Dy1 Ga1 Hg1 [P63mc]; DFT-PBEsol; unit cell volume (6 atoms) 128.2 Å³; volume per atom 21.37 Å³